{"compound": "Sc3AsTe", "space_group": "P21/m", "system": "(001) surface, ending in Sc over Te", "method": "r2SCAN", "change in distance of the outermost Sc atoms from the slab midplane on relaxation [Å]": -0.25}
{"compound": "(10-17)-oriented Fe6 Si1 surface", "space_group": "R-3m, No. 166", "system": "top layer Fe6 Si1, then Fe6 Si1", "method": "r2SCAN", "change in distance of the outermost Fe atoms from the slab midplane on relaxation [Å]": 0.00, "change in distance of the outermost Si atoms from the slab midplane on relaxation [Å]": -0.04}
{"compound": "(001)-oriented B1 Ta1 W1 surface", "space_group": "Cmcm, No. 63", "system": "top layer B1 Ta1 W1, then B1 Ta1 W1", "method": "r2SCAN", "change in distance of the outermost Ta atoms from the slab midplane on relaxation [Å]": -0.08, "change in distance of the outermost W atoms from the slab midplane on relaxation [Å]": -0.17, "change in distance of the outermost B atoms from the slab midplane on relaxation [Å]": -0.12}
{"compound": "(110)-oriented Ga4 Ge1 Sb2 Te1 surface", "space_group": "I-42m, No. 121", "system": "top layer half a plane of Sb, then Ga", "method": "r2SCAN+rVV10", "change in distance of the outermost Sb atoms from the slab midplane on relaxation [Å]": 0.47}
{"compound": "CaAg2(CO3)2", "space_group": "R-3", "system": "(01-15) surface, ending in O over O and O", "method": "r2SCAN", "change in distance of the outermost O atoms from the slab midplane on relaxation [Å]": -0.23}
{"compound": "(0001)-oriented Sn1 Ti2 surface", "space_group": "P63/mmc, No. 194", "system": "top layer half a plane of Ti, then TiSn", "method": "r2SCAN", "change in distance of the outermost Ti atoms from the slab midplane on relaxation [Å]": -0.36}